First-principles data

Q: What does r2SCAN+rVV10 give for Mg$_{4}$Te$_{3}$Se (P$\bar{4}$m2)?
A: The BTE-calculated LTC along the a axis at 300 K using r2SCAN is 10.79 W/m·K, the BTE-calculated b-direction phonon thermal conductivity κ$_{ph}$ at 300 K in r2SCAN is 10.79 W/m·K, the c-axis lattice thermal conductivity at 300 K from the Boltzmann transport equation with r2SCAN is 8.70 W/m·K, the r2SCAN BTE mean free path Λ$_{50}$ at 50% thermal conductivity accumulation at 300 K is 94.7 nm, the r2SCAN-BTE orientationally averaged lattice thermal conductivity at 300 K in the isotopically pure limit is 10.57 W/m·K and the fractional four-phonon contribution to the inverse lifetime of heat-carrying phonons at 300 K from Boltzmann transport theory at the r2SCAN level is 15.8 %.

Task: estimate the DFT (r2SCAN) result for CuAu-type copper indium disulfide.
Answer: BTE-calculated LTC along the a axis at 300 K using r2SCAN 9.98 W/m·K, BTE-calculated b-direction phonon thermal conductivity κ$_{ph}$ at 300 K in r2SCAN 9.98 W/m·K, c-axis lattice thermal conductivity at 300 K from the Boltzmann transport equation with r2SCAN 8.53 W/m·K, r2SCAN BTE mean free path Λ$_{50}$ at 50% thermal conductivity accumulation at 300 K 181.7 nm, r2SCAN-BTE orientationally averaged lattice thermal conductivity at 300 K in the isotopically pure limit 9.55 W/m·K and fractional four-phonon contribution to the inverse lifetime of heat-carrying phonons at 300 K from Boltzmann transport theory at the r2SCAN level 22.6 %
In experiments on CuInS2 (chalcopyrite, I-42d), the thermal conductivity is 0.037 W/(cm K).

Task: estimate the DFT (r2SCAN) result for AgCuCdSiTe4 (I-4).
Answer: BTE-calculated LTC along the a axis at 300 K using r2SCAN 2.21 W/m·K, BTE-calculated b-direction phonon thermal conductivity κ$_{ph}$ at 300 K in r2SCAN 2.21 W/m·K, c-axis lattice thermal conductivity at 300 K from the Boltzmann transport equation with r2SCAN 1.90 W/m·K, r2SCAN BTE mean free path Λ$_{50}$ at 50% thermal conductivity accumulation at 300 K 102.7 nm, r2SCAN-BTE orientationally averaged lattice thermal conductivity at 300 K in the isotopically pure limit 2.13 W/m·K and fractional four-phonon contribution to the inverse lifetime of heat-carrying phonons at 300 K from Boltzmann transport theory at the r2SCAN level 18.7 %

Q: What does DFT (r2SCAN) give for SrLu$_{2}$O$_{4}$ (strontium lutetium oxide) (Cmcm)?
A: The BTE-calculated LTC along the a axis at 300 K using r2SCAN is 12.42 W/m·K, the BTE-calculated b-direction phonon thermal conductivity κ$_{ph}$ at 300 K in r2SCAN is 7.98 W/m·K, the c-axis lattice thermal conductivity at 300 K from the Boltzmann transport equation with r2SCAN is 6.34 W/m·K, the r2SCAN BTE mean free path Λ$_{50}$ at 50% thermal conductivity accumulation at 300 K is 27.5 nm, the r2SCAN-BTE orientationally averaged lattice thermal conductivity at 300 K in the isotopically pure limit is 8.93 W/m·K and the fractional four-phonon contribution to the inverse lifetime of heat-carrying phonons at 300 K from Boltzmann transport theory at the r2SCAN level is 7.4 %.

Q: What does r2SCAN+rVV10 give for CsSbTe4 (P21/c)?
A: The BTE-calculated LTC along the a axis at 300 K using r2SCAN is 0.26 W/m·K, the BTE-calculated b-direction phonon thermal conductivity κ$_{ph}$ at 300 K in r2SCAN is 0.19 W/m·K, the c-axis lattice thermal conductivity at 300 K from the Boltzmann transport equation with r2SCAN is 0.23 W/m·K, the r2SCAN BTE mean free path Λ$_{50}$ at 50% thermal conductivity accumulation at 300 K is 1.8 nm, the r2SCAN-BTE orientationally averaged lattice thermal conductivity at 300 K in the isotopically pure limit is 0.23 W/m·K and the fractional four-phonon contribution to the inverse lifetime of heat-carrying phonons at 300 K from Boltzmann transport theory at the r2SCAN level is 19.9 %.

Q: What does DFT (r2SCAN) give for MnCr$_{2}$S$_{4}$ (manganese thiochromite) (C2/m) (remark: without scattering by spins)?
A: The BTE-calculated LTC along the a axis at 300 K using r2SCAN is 4.08 W/m·K, the BTE-calculated b-direction phonon thermal conductivity κ$_{ph}$ at 300 K in r2SCAN is 8.65 W/m·K, the c-axis lattice thermal conductivity at 300 K from the Boltzmann transport equation with r2SCAN is 5.37 W/m·K, the r2SCAN-BTE orientationally averaged lattice thermal conductivity at 300 K in the isotopically pure limit is 5.88 W/m·K and the r2SCAN Boltzmann-transport lattice thermal conductivity κ$_{l}$ along the best-conducting direction at 300 K is 8.65 W/m·K.

Task: estimate the r2SCAN+rVV10 result for Ta$_{2}$Pd$_{3}$Se$_{8}$ (Pbam).
Answer: BTE-calculated LTC along the a axis at 300 K using r2SCAN 2.84 W/m·K, BTE-calculated b-direction phonon thermal conductivity κ$_{ph}$ at 300 K in r2SCAN 2.15 W/m·K, c-axis lattice thermal conductivity at 300 K from the Boltzmann transport equation with r2SCAN 20.66 W/m·K, r2SCAN BTE mean free path Λ$_{50}$ at 50% thermal conductivity accumulation at 300 K 85.1 nm, r2SCAN-BTE orientationally averaged lattice thermal conductivity at 300 K in the isotopically pure limit 8.85 W/m·K and fractional four-phonon contribution to the inverse lifetime of heat-carrying phonons at 300 K from Boltzmann transport theory at the r2SCAN level 7.0 %

Task: estimate the r2SCAN+rVV10 result for Ba$_{2}$AuAs (R$\bar{3}$m).
Answer: BTE-calculated LTC along the a axis at 300 K using r2SCAN 1.46 W/m·K, BTE-calculated b-direction phonon thermal conductivity κ$_{ph}$ at 300 K in r2SCAN 1.46 W/m·K, c-axis lattice thermal conductivity at 300 K from the Boltzmann transport equation with r2SCAN 1.27 W/m·K, r2SCAN BTE mean free path Λ$_{50}$ at 50% thermal conductivity accumulation at 300 K 9.9 nm, r2SCAN-BTE orientationally averaged lattice thermal conductivity at 300 K in the isotopically pure limit 1.40 W/m·K and fractional four-phonon contribution to the inverse lifetime of heat-carrying phonons at 300 K from Boltzmann transport theory at the r2SCAN level 9.0 %

Task: estimate the r2SCAN+rVV10 result for chalcopyrite cadmium silicon diarsenide.
Answer: BTE-calculated LTC along the a axis at 300 K using r2SCAN 7.70 W/m·K, BTE-calculated b-direction phonon thermal conductivity κ$_{ph}$ at 300 K in r2SCAN 7.70 W/m·K, c-axis lattice thermal conductivity at 300 K from the Boltzmann transport equation with r2SCAN 6.83 W/m·K, r2SCAN BTE mean free path Λ$_{50}$ at 50% thermal conductivity accumulation at 300 K 197.6 nm, r2SCAN-BTE orientationally averaged lattice thermal conductivity at 300 K in the isotopically pure limit 7.52 W/m·K and fractional four-phonon contribution to the inverse lifetime of heat-carrying phonons at 300 K from Boltzmann transport theory at the r2SCAN level 15.7 %

Q: What does DFT (r2SCAN) give for RuAs$_{4}$ (C222$_{1}$)?
A: The BTE-calculated LTC along the a axis at 300 K using r2SCAN is 13.74 W/m·K, the BTE-calculated b-direction phonon thermal conductivity κ$_{ph}$ at 300 K in r2SCAN is 10.47 W/m·K, the c-axis lattice thermal conductivity at 300 K from the Boltzmann transport equation with r2SCAN is 10.73 W/m·K, the r2SCAN BTE mean free path Λ$_{50}$ at 50% thermal conductivity accumulation at 300 K is 70.6 nm, the r2SCAN-BTE orientationally averaged lattice thermal conductivity at 300 K in the isotopically pure limit is 11.76 W/m·K and the fractional four-phonon contribution to the inverse lifetime of heat-carrying phonons at 300 K from Boltzmann transport theory at the r2SCAN level is 3.1 %.

Q: What does DFT (r2SCAN) give for AcOCl (actinium oxychloride) (P4/nmm)?
A: The BTE-calculated LTC along the a axis at 300 K using r2SCAN is 7.14 W/m·K, the BTE-calculated b-direction phonon thermal conductivity κ$_{ph}$ at 300 K in r2SCAN is 7.14 W/m·K, the c-axis lattice thermal conductivity at 300 K from the Boltzmann transport equation with r2SCAN is 2.20 W/m·K, the r2SCAN BTE mean free path Λ$_{50}$ at 50% thermal conductivity accumulation at 300 K is 15.3 nm, the r2SCAN-BTE orientationally averaged lattice thermal conductivity at 300 K in the isotopically pure limit is 5.54 W/m·K and the fractional four-phonon contribution to the inverse lifetime of heat-carrying phonons at 300 K from Boltzmann transport theory at the r2SCAN level is 9.4 %.

Q: What does DFT (r2SCAN) give for Cs2Pt3Se4 (Fmmm)?
A: The BTE-calculated LTC along the a axis at 300 K using r2SCAN is 2.74 W/m·K, the BTE-calculated b-direction phonon thermal conductivity κ$_{ph}$ at 300 K in r2SCAN is 2.42 W/m·K, the c-axis lattice thermal conductivity at 300 K from the Boltzmann transport equation with r2SCAN is 0.28 W/m·K, the r2SCAN BTE mean free path Λ$_{50}$ at 50% thermal conductivity accumulation at 300 K is 13.7 nm, the r2SCAN-BTE orientationally averaged lattice thermal conductivity at 300 K in the isotopically pure limit is 1.84 W/m·K and the fractional four-phonon contribution to the inverse lifetime of heat-carrying phonons at 300 K from Boltzmann transport theory at the r2SCAN level is 16.5 %.